Simulation summary

## CuSi2 in P-3m1
DFT (r2SCAN) results
cell volume (Z = 2): 98.22 Å³
volume per atom: 16.37 Å³

## Ti2HfN3 in Immm
optB88-vdW results
cell volume (Z = 2): 123.9 Å³
volume per atom: 10.33 Å³

## AuCu2Al in F-43m
PET-OMAD-S (machine-learned potential) results
cell volume: 216.3 Å³
number of formula units Z: 4
volume per atom: 13.52 Å³

## Zr3Co2Ga6 in Pmmn
DFT (PBE) results
cell volume: 358.4 Å³
number of formula units Z: 2

## ZrNi2Al in P63/mmc
WC results
cell volume (Z = 2): 113.9 Å³

## Ca3Pd4Ga2 in C2/m
DFT (r2SCAN) results
cell volume: 378.0 Å³
number of atoms in the cell: 18

## HfSi2N4 in C2/c
DFT (r2SCAN) results
cell volume (Z = 12): 946.7 Å³

## PaNi in Fd-3m
DFT (r2SCAN) results
cell volume (Z = 8): 270.4 Å³